Computed values

r2SCAN meta-GGA run on LaPd₅As (P4/mmm) finished: atomic volume = 17.8 Å³ per atom
SCAN0 run on SnSi₇ (R3), +4.5% biaxial strain in the (0001) plane finished: atomic volume = 20.6 Å³ per atom
r2SCAN meta-GGA run on CoAg₃Al₃ (R3m) finished: atomic volume = 15.6 Å³ per atom
r2SCAN meta-GGA run on YAuOTe (Cmme) finished: atomic volume = 21.0 Å³ per atom